crystal	symmetry	theory	result
monoclinic V2MoRuCN	C2, No. 5	SevenNet-l3i5 (machine-learned potential)	cell volume 137.4 Å³; number of atoms in the cell 12
orthorhombic InAl2P2Sb	Imm2, No. 44	PET-OMAD-S (machine-learned potential)	unit cell volume 294.5 Å³; number of formula units Z 2
Li7VF9	Cm	r2SCAN+U	unit-cell volume 307.7 Å³; number of atoms in the cell 34
trigonal PbHgSe2	P3m1, No. 156	DFT-PBEsol	cell volume V 116.6 Å³; number of formula units Z 1